Computed values

r2SCAN+rVV10 predicts that a film of F-43m InP (110) on Pm-3m KTaO3 (110) has a work of separation of 0.93 J/m², a shortest distance across of 2.25 Å and an interface dipole of 1.25 eV. r2SCAN+U+rVV10 shifted to the HSE06 gap gives Tl2WOCl5 [I4mm] a computed onset above band gap of 0.36 eV, an onset of direct absorption at 10 per μm of 3.62 eV, a direct absorption at 589 nm of 0.00 per μm and an efficiency of an ideal solar cell 0.5 μm thick by direct absorption of 5.8 %. HSE06 predicts that P incorporated on the Sc site in melt-quenched amorphous Sc2O3 (mean over sites) (remark: this method failed its lab check; a learned potential made the glass) has an effective correlation energy U (charge +1) of -2.20 eV. r2SCAN+rVV10 predicts that NaLaIn2Cl6 [R3] has a formation energy of -1.91 eV per atom. r2SCAN+rVV10 shifted to the HSE06 gap gives C11H10CuN4O5 [P-1] an onset of direct absorption at 1 per μm of 3.76 eV, a computed onset above band gap of 0.09 eV, an onset of direct absorption at 10 per μm of 4.51 eV, a direct absorption at 589 nm of 0.00 per μm and an efficiency of an ideal solar cell 0.5 μm thick by direct absorption of 0.2 %. r2SCAN gives Sc2Ru3Zn [R-3m] a magnetisation of 0.19 T and a spin polarisation at Fermi level of 13 %. r2SCAN+rVV10 with HSE06 band edges predicts that a Fm-3m HfO2 (111)/Fd-3m Ge (111) junction has a valence offset (film less substrate) of -3.44 eV and a conduction offset (film less substrate) of 1.32 eV. As measured, the interface of Ge with HfO2 has a valence band offset of 3 eV (Ge's edge is the higher, MOCVD film, internal photoemission). As measured, the interface of HfO2 with Ge has a conduction band offset of 2.2 eV (in size). r2SCAN+rVV10 shifted to the HSE06 gap predicts that Hg2ReBr8 [C2/m] has a refractive index at long wavelengths of 2.26, an electronic permittivity of 5.10, a refractive index at 589 nm of 2.51, a birefringence at long wavelengths of 0.145, a birefringence at 589 nm of 0.261 and an onset of direct absorption at 1 per μm of 2.22 eV. r2SCAN+rVV10 gives CsKInCl3 [C2/m] an energy above hull of 117 meV/atom, a cohesive energy of 3.18 eV/atom and a density of 3.16 g/cm³. r2SCAN gives TiS [P63/mmc] (at 300 K) a frequency below which heat is carried in 100 nm grains (50%) of 141 cm-1 and a frequency below which heat is carried in 100 nm grains (90%) of 231 cm-1. r2SCAN predicts that Ca4IrSn8 [Pmm2] has a volume of 26.8 Å³ per atom. r2SCAN predicts that In5GaP5As [P3m1] has a lattice constant a of 4.147 Å, a lattice constant c of 20.36 Å, a density of 4.783 g/cm³, a mean distance to the nearest neighbour of 2.515 Å, a shortest distance from As to its first shell of neighbours of 2.589 Å and a longest distance from As to its first shell of neighbours of 2.629 Å. r2SCAN+rVV10 gives Tl2SeO3 [C2/m] a hole density of states mass of 1.8 m_e, an effective density of valence states at 300 K of 6.2e+19 per cm³ and a distance to the next valence band of 0.31 eV. MACE-MPA-0 (machine-learned potential) predicts that Sr2RhCdN [P4/mmm] has a bulk modulus of 50 GPa. r2SCAN predicts that Pd13In5 [C2/m] has a nearest neighbours (Pd–In) of 2.68 Å and a nearest neighbours (Pd–Pd) of 2.77 Å. HSE06 gives Hg3OsF6 [C2/m] a computed band gap of 0.00 eV. r2SCAN predicts that BaAg2CrS4 [I-42m] has a distance to the next valence band of its spin of 0.83 eV. PBEsol0 predicts that Mg2Zn4S3Te3 [P3m1] has a computed band gap of 1.95 eV. r2SCAN gives Ca2ScPt3Si4 [P-4m2] a colour CIELAB (L*) of 77, a colour CIELAB (a*) of 3, a colour CIELAB (b*) of 0.00 and a colour CIELAB (C*) of 3. r2SCAN+rVV10 gives NaAg2ScBr6 [R3] a field gradient Vzz (Na) of 0.016 ×10²¹ V/m², a field gradient's asymmetry (Na) of 0.00, a quadrupole coupling size (Na) of 0.040 MHz, a highest NQR line (Na) of 0.020 MHz, a field gradient Vzz (Sc) of -0.043 ×10²¹ V/m² and a field gradient's asymmetry (Sc) of 0.00. r2SCAN gives La4YIn5 [P4/mmm] a shear modulus of 22.9 GPa, a Young's modulus of 60.0 GPa, a Poisson ratio of 0.31, a density of 6.74 g/cm³, a hydrostatic bulk modulus of 53.2 GPa and a universal anisotropy index of 3.1. MACE-MPA-0 (machine-learned potential) gives Ru2Ta2C3 [C2/m] a volume of 11.6 Å³ per atom. r2SCAN, for the best-conducting or the mean polarisation predicts that Ni7GaAs2 [I4/mmm] (remark: above a zero of ε1 at 0.69 eV that is too damped to count) has an energy of the lowest plasmon for the best-conducting or the mean polarisation of 18.90 eV. r2SCAN+rVV10 gives a film of Pmmn Cu3Sn (100) on P63/mmc Zr (0001) a work of separation of 3.44 J/m², a shortest distance across of 2.72 Å and a contact potential of 0.33 eV. PBEsol predicts that Rb6OTe2 [Fm-3m] has a static dielectric constant of 10.0. r2SCAN+rVV10 gives YbMg2Bi2 [P-3m1] a states at the Fermi level per eV per atom of its element (Yb 5d) of 0.039, a states at the Fermi level per eV per atom of its element (Yb 4f) of 0.35, a states at the Fermi level per eV per atom of its element (Bi 6s) of 0.001 and a states at the Fermi level per eV per atom of its element (Bi 6p) of 0.013. r2SCAN with HSE06 band edges gives antisite Ti on the Zr sublattice in Pb3ZrTi2O9 [Cm] (in the growth that favours it most) (remark: further charges may be stable; Its formation energy is below zero at every Fermi level, so either the crystal takes up this defect in bulk, or a competing phase that would limit it isn't listed) a formation energy with Fermi level at valence band top (charge -2) of 6.92 eV. MS-PBEl predicts that Ta2Pt [I4/mcm] has a formation energy of -0.49 eV per atom. HSE06+SOC gives electrons in ZnInAlSe4 [I-4] a Seebeck coefficient at 900 K (doping 1e+18 per cm³) of -435 μV/K, a Seebeck coefficient at 900 K (doping 1e+19 per cm³) of -245 μV/K and a Seebeck coefficient at 900 K (doping 1e+20 per cm³) of -111 μV/K. r2SCAN predicts that Y5Mg4Al4 [I4/m] has a plasma frequency of 2.18 eV, a rms Fermi velocity of 2.79 ×10⁵ m/s, a resistivity times mean free path of 30.7 ×10⁻¹⁶ Ω m², a lowest plasma frequency of 2.11 eV, a highest plasma frequency of 2.33 eV and a resistivity times mean free path along best axis of 28.4 ×10⁻¹⁶ Ω m². r2SCAN+rVV10 predicts that a neutral In vacancy in InSbSe2 [R-3m] (In-rich) has a formation energy of 0.28 eV. BEEF-vdW predicts that Hf2NbTe6 [C2/m] has a density of states within about 0.2 eV of the Fermi level of 0.535 states/eV per atom.